Task: estimate the LDA result for Co3CuAl2 [P4mm] (-1.5% biaxial strain in the (001) plane).
Answer: magnetic moment 0.37 μB per atom